La₄CICl₄ (C2/m) | r2SCAN+rVV10 | net spin moment with SOC: 0.58 μB per formula unit